AgCrZrS4 (Imma, orthorhombic), T = 600 K by r²SCAN → median phonon mean free path for heat conduction 8.9 nm, median vg of heat-carrying phonons 2.2 km s⁻¹, median lifetime of heat-carrying phonons 4.2 ps
BaOs2F12 (P-1, triclinic) by r2SCAN+rVV10 → size of the spin moment per osmium atom with spin-orbit interaction included 1.29 μ_B
La2Co3 (Immm, orthorhombic) by r²SCAN → average volume of lanthanum atoms by Bader partitioning 23.0 Å3, average volume of cobalt atoms by Bader partitioning 17.8 Å3
Sc3Nb3Ru10B4 (Amm2, orthorhombic) by r²SCAN → resistivity–mean free path product along the worst axis 24.1 ×10⁻¹⁶ Ω m²
Cs4K2BiP (P-6m2, hexagonal) by r2SCAN+rVV10 shifted to the HSE06 gap → refractive index in the long-wavelength limit 2.68, ε∞ 7.16, Δn (long-wavelength limit) 0.081, birefringence at a wavelength of 589 nm 1.730, energy at which direct absorption first reaches 1 per micrometre 0.95 eV
ordered ThSb0.5As0.25P0.25 (P2/m, monoclinic) by r2SCAN+rVV10 → resistivity–mean free path product along the worst axis 69.4 ×10⁻¹⁶ Ω m²
Bi2InS4I (C2/m, monoclinic) by MACE-MPA-0 (machine-learned potential) → bulk modulus 27 GPa
NiCo2Se4 (Fd-3m) by r²SCAN → partial DOS of Ni 3d states at EF per eV and Ni atom 0.62, partial DOS of Co 3d states at EF per eV and Co atom 0.38, partial DOS of Se 4p states at EF per eV and Se atom 0.26
Hf2Ru3Sb2 (R3m) by r²SCAN → average volume of hafnium atoms by Bader partitioning 13.6 Å3, average volume of ruthenium atoms by Bader partitioning 18.9 Å3, average volume of antimony atoms by Bader partitioning 21.4 Å3
TmAu4 (I4/m, tetragonal) by r²SCAN → stiffness coefficient c16 -5.9 GPa
Y6Se2S3 (C2/m, monoclinic) by r²SCAN → crystal density 5.01 g/cm^3, energy above the convex hull of competing phases 14 meV per atom, cohesive energy of the solid 5.48 eV atom⁻¹, density of states at the Fermi level 0.40 per eV per atom
ScCuOS (R-3m, rhombohedral), Se-for-O substitution (SeO), 1 of 8 replaced by HSE → calculated largest Eg near the Fermi energy 2.002 eV, calculated ε(lowest unoccupied) − ε(highest occupied) 2.002 eV
ScRhIrZn (Pmmm) by r²SCAN → EFG tensor eigenvalue Vzz for Zn -1.65 ×10²¹ V/m², Zn quadrupolar asymmetry parameter ηQ 0.18, size of the Zn NMR quadrupolar coupling CQ 4.87 MHz, highest pure quadrupole resonance frequency of zinc 1.45 MHz
trirutile ZnTa2O6 by r²SCAN (remark: without LO-TO splitting) → top zone-centre optical mode 890 cm⁻¹
Mg (10-10) [P63/mmc]/Ba4As2O (001) [I4/mmm] by r2SCAN+rVV10 with HSE06 band edges (remark: this method failed a lab check: a barrier's change between two metals on one substrate) → electron Schottky barrier -0.00173 eV, hole Schottky barrier 1.13 eV
a-B0.53Mg0.27Zr0.2O1.465 by r2SCAN+rVV10 (remark: a learned potential made the glass) → mass per unit volume 3.219 g/cm^3, elastic modulus 89.200 GPa, average coordination number of the cations 4.310, average bond length 1.819 Å, formation energy -2.908 eV atom⁻¹
MgTi8S16 (P-3m1, trigonal) by r2SCAN+rVV10 (remark: metallic, and in good metals electrons carry most of the heat) → bulk-to-shear modulus ratio 1.46, vl 5.43 km s⁻¹, sound velocity vT (shear mode) 3.25 km s⁻¹, average elastic wave velocity vm 3.60 km s⁻¹, Debye temperature TD 401 K, minimum lattice thermal conductivity 0.93 W/mK
HfCrZn4 (F-43m, cubic) by r²SCAN → optical reflectivity R at 450 nm 54 %, optical reflectivity R at 550 nm 55 %, optical reflectivity R at 633 nm 55 %, optical reflectivity R at 650 nm 54 %
SmAg2Zn3 (P6/mmm, hexagonal), (11-21) slab by r²SCAN → γ_surf 1.19 J/m²
BaGaH5 (P21, monoclinic), holes by r2SCAN + spin-orbit coupling → (PF/τ)_max (300 K) 3.8 ×10¹⁰ W/(m K² s), (PF/τ)_max (600 K) 9.6 ×10¹⁰ W/(m K² s), (PF/τ)_max (900 K) 14 ×10¹⁰ W/(m K² s)
β-Ga2O3 (C2/m, monoclinic), interstitial As (As_i) by HSE (remark: further charges may be stable) → FWHM at room temperature of the luminescence from hole capture by a centre of charge 0 0.70 eV
Gd3AlO6 (Cmc21, orthorhombic) by r²SCAN (remark: without LO-TO splitting) → top zone-centre optical mode 744 cm⁻¹
MgZrGe (Pnma, orthorhombic) by r²SCAN → resistivity–mean free path product along the worst axis 35.3 ×10⁻¹⁶ Ω m²
RuFeIr3, thin (001)-oriented layer, thickness ≈ 10 Å, indices referred to the ordered cell, Co substituted for the outermost Ir by BEEF-vdW → work function Φ 4.98 eV